Calculated properties

rock-salt ZrN [Fm-3m] was studied in PBEsol with the coupling to phonons, where its Sommerfeld coefficient γ equals 2.58 mJ/(mol K²). Experimentally, it has a Sommerfeld coefficient of 2.66 mJ/(mol K²) (B1, low-temperature specific heat).

FePt$_{5}$ intermetallic [Cmmm] was studied in DFT-r2SCAN, where its energy above hull equals 0.0 meV/atom, its cohesive energy equals 5.73 eV/atom, its states at Fermi level equals 0.71 per eV per atom, its unenhanced Sommerfeld coefficient equals 10.08 mJ/(mol K²), its density equals 19.16 g/cm³ and its formation energy with spin-orbit coupling equals -0.206 eV/atom.

Mg2InTi3S8 [R-3m] was studied in DFT-r2SCAN, where its energy above hull equals 70 meV/atom, its cohesive energy equals 4.54 eV/atom, its states at Fermi level equals 0.13 per eV per atom, its unenhanced Sommerfeld coefficient equals 4.2 mJ/(mol K²) and its density equals 3.24 g/cm³.

non-crystalline Al$_{0.41}$Si$_{0.32}$Ba$_{0.27}$O$_{1.128}$N$_{0.265}$ was studied in r2SCAN+rVV10 (remark: a learned potential made the glass), where its vibrational entropy at 300 K equals 2.13 k_B per atom and its zero-point energy equals 85.9 meV/atom.